LaBi2O3N (P21/m), (001) surface
functional: RPBE
E_ads(O) from RPBE: 2.07 eV